Mn3Br8 in C2/c
functional: r2SCAN+U+rVV10
formation energy per atom: -0.97 eV/atom

PdCrO2 in R-3m
functional: PBEsol
formation energy per atom: -1.40 eV/atom

barium platinum oxide Ba2PtO4 in I4/mmm
functional: r²SCAN
ħω_p (intraband, unscreened): 2.86 eV
minimum unscreened ħω_p over polarizations: 0.33 eV
lowest-energy plasmon: 2.45 eV
onset of interband transitions: 1.09 eV
width of the transparent window on the high-energy side of the plasmon: 0.00 eV
total solar absorptance of an opaque surface: 71 %

ZnRuK2C6N6 in Fm-3m
functional: PBEsol
atomic volume: 18.3 Å³/atom

intermetallic SrLaPd4In2 in P-6m2
functional: r²SCAN
remark: metallic, and in good metals electrons carry most of the heat
κ_e (Wiedemann–Franz, 300 K): 43 W m⁻¹ K⁻¹
B/G: 2.28
compressional wave velocity: 3.55 km s⁻¹
transverse speed of sound: 1.87 km s⁻¹
average sound speed v_avg: 2.09 km s⁻¹
Debye temp.: 219 K
minimum lattice thermal conductivity: 0.50 W m⁻¹ K⁻¹

zirconium carbide Zr3C2 in R-3m
functional: r²SCAN
average net Bader charge per Zr atom: 1.43 e
average net Bader charge per C atom: -2.15 e

intermetallic Mg2RhAl3 in R-3m
functional: r²SCAN
formation energy per atom: -0.46 eV/atom

Nb2Se9 in C2/c, neutral Se vacancy (site 2 of 5), 44-atom cell, Se-rich
functional: r2SCAN+rVV10
remark: doubtful: it includes the strain energy of another functional's geometry
ΔE_f: 1.00 eV

RhAl in P4/mmm
functional: HSE06
computed VBM–CBM gap: 0.00 eV

Br2O5 in P21/c
functional: HSE06
computed VBM–CBM gap: 3.73 eV

sodium chromium fluoride Na5Cr3F14 in P21/c
functional: r2SCAN+U
elastic modulus c44: 30.4 GPa
elastic modulus c55: 31.8 GPa
elastic modulus c66: 21.6 GPa
elastic modulus c15: -4.0 GPa
elastic modulus c25: -3.0 GPa
elastic modulus c35: -3.0 GPa

tantalum manganese phosphide TaMnP in Pnma
functional: r²SCAN
occupation n_5d per Ta atom: 4.3
occupied Ta 5d band centre relative to E_F: -3.52 eV
occupation n_3d per Mn atom: 5.9
occupied Mn 3d band centre relative to E_F: -2.57 eV
occupation n_3p per P atom: 3.7
occupied P 3p band centre relative to E_F: -5.86 eV